DFT results

1. RbSbSeO6 (space group P312): r2SCAN average Bader charge of Rb 0.91 e, average Bader charge of Sb 3.03 e, average Bader charge of Se 2.86 e, average Bader charge of O -1.13 e
2. Ra(OH)2·3H2O (space group Pnma): r²SCAN+rVV10 average Bader charge of Ra 1.72 e, average Bader charge of O -1.32 e, average Bader charge of H 0.61 e
3. Sc5Rh4Pt (space group P4/mmm): r2SCAN average Bader charge of Sc 1.60 e, average Bader charge of Rh -1.57 e, average Bader charge of Pt -1.71 e
4. V2MoSe6 (space group C2/m): r²SCAN+rVV10 average Bader charge of V 1.38 e, average Bader charge of Mo 1.03 e, average Bader charge of Se -0.63 e